With PBEsol, we obtain for RuCuTi2 (space group P4/mmm) a unit cell volume of 56.17 Å³, a number of formula units Z of 1 and a volume per atom of 14.04 Å³.
Calculations on tetragonal ZnSn₃S₂Se₂ (space group I4/mmm) with PBE yield a unit cell volume (16 atoms) of 391.3 Å³.
Calculations on tetragonal W₂Nb₂C₃ (space group I4/mmm) with PBEsol yield a unit cell volume (Z = 2) of 164.8 Å³ and a volume per atom of 11.77 Å³.
With PET-MAD-S 1.6 (machine-learned potential), we obtain for beta-HgS a unit cell volume (8 atoms) of 209.2 Å³.